First-principles data

Compound  Symmetry  Case  experiment  Method  Result
rhombohedral GeBi₂Te₄  R3̄m  atomically thin sheet, 2 ML  -  rVV10  mean distance to the nearest neighbour 3.084 Å; height between the outermost atoms 25.20 Å; mean spacing of the layers 14.03 Å
orthorhombic BaMgMnBi₂  Pnma  -  -  DFT (r2SCAN)  formation energy -0.63 eV per atom
hexagonal tungsten monoboride  P6̄m2  -  WB (I41/amd): Debye temperature 391 K (calorimetric, low-temperature specific heat)  DFT-PBEsol  elastic Debye temperature 366.9 K
Sr3VN3  P63/m  -  -  DFT-PBEsol  density 4.40 g/cm³
gurimite (barium orthovanadate)  -  -  optical gap 4.0 eV (rhombohedral, fundamental absorption boundary, optical absorption)  hybrid DFT (HSE06)  calculated least direct gap 5.55 eV
triclinic Cu₂Hg(CN)₄  P1  -  -  r2SCAN, on the structure from r2SCAN+rVV10  electronic permittivity in r2SCAN 4.05
ScMgPt2  Fm-3m  -  -  the RPA on formation and cohesion (on PBEsol's orbitals)  formation energy by the RPA -1.08 eV per atom
LaPt2Cu3  P6/mmm  -  -  DFT (r2SCAN)  volume 16.8 Å³ per atom